Calculated properties

YAgSe2 (C2)
functional: r²SCANh
calculated VBM–CBM gap: 1.9 eV

Ca2ThSi8O20 (I422, #97), thorium-on-calcium antisite
functional: r²SCAN with HSE06 band edges
remark: further charges may be stable
ε(+2/+1) − Ev: 5.37 eV
Ec − ε(+2/+1): 1.42 eV
ε(+1/0) − Ev: 6.36 eV
Ec − ε(+1/0): 0.43 eV

amorphous Hf70La23Al7 oxynitride with 43% N
functional: r²SCAN+rVV10
remark: a learned potential made the glass; this method failed its lab check; its conductivities tend to be low
Allen-Feldman thermal conductivity at 600 K: 0.855 W m⁻¹ K⁻¹

Ag2Ge2Sb2Se5S (Pc, #7)
functional: DFT (r2SCAN)
crystallographic density Dx: 5.64 g/cm³
cohesive energy: 3.07 eV per atom

Ti3Nb2Rh2 (I4/mmm)
functional: DFT (r2SCAN)
stiffness coefficient c11: 247 GPa
stiffness coefficient c12: 175 GPa
stiffness coefficient c13: 122 GPa
stiffness coefficient c33: 283 GPa
stiffness coefficient c44: 59.1 GPa
stiffness coefficient c66: 56.5 GPa

face-centered cubic Pd(100) contact to tetragonal Ba2ZnN2(001)
functional: r²SCAN+rVV10 with HSE06 band edges
remark: this method failed a lab check: a barrier's change between two metals on one substrate
Schottky barrier to the conduction band: 0.75 eV
Schottky barrier to the valence band: 0.44 eV

amorphous Si80Ge12P8 oxide
functional: r²SCAN+rVV10
remark: a learned potential made the glass; the cells have voids
mass density ρm: 2.39 g/cm³

hydrogenated amorphous silicon, with 10% H, Al on Si's site
functional: hybrid DFT (HSE06)
remark: this method missed its lab check in oxides; a learned potential made the glass; only 2 of 6 sites gave a value
σ[ε_vert(0→-1) − E_VBM] over sites: 0.02 eV